Calculated properties

Within BEEF-vdW, Pt4Cu2InGa [P4/mmm] (on the lattice of Pt4Ag2InGa) is found to have a density of electronic states g(E) within roughly 0.4 eV on either side of the Fermi level of 0.351 states/eV per atom.

Within PBEsol, Hf5Zn [P4/mmm] is found to have a density of electronic states g(E) within roughly 0.4 eV on either side of the Fermi level of 1.097 states/eV per atom.